CsPbF3 (I4/mcm); SevenNet-0 (machine-learned potential); unit cell volume 462.3 Å³; number of atoms in the cell 20